First-principles data

With r²SCAN, we obtain for interstitial Cl at the Al0.5Ga0.5As/GaAs(001) interface (1.56×10¹⁴ cm⁻²) an E(solute at interface) − E(solute in bulk Al0.5Ga0.5As) of -0.03 eV and a shift of the VBO and CBO (Al0.5Ga0.5As − GaAs) of 0.06 eV.

Calculations on substitutional Sb on the Si site at the Er3Si5(0001)/Si(111) interface (1.3×10¹⁴ cm⁻²) with r²SCAN (remark: a lone dopant may differ; an idealized interface; this method failed its lab check) yield an impurity energy at the interface relative to the Si interior of -0.76 eV, an E(solute at interface) − E(solute in bulk Er3Si5) of 0.45 eV and a partitioning energy (bulk Er3Si5 minus bulk Si) of -1.21 eV.

Calculations on S in place of Ge or Si at the interface of Si0.5Ge0.5 on Si(001) (1.69×10¹⁴ per cm²) with HSE (remark: the alloy is an ordered stand-in) yield an impurity energy at the interface relative to the Si interior of -0.04 eV, an E(solute at interface) − E(solute in bulk Si0.5Ge0.5) of -0.04 eV and a partitioning energy (bulk Si0.5Ge0.5 minus bulk Si) of 0.00 eV.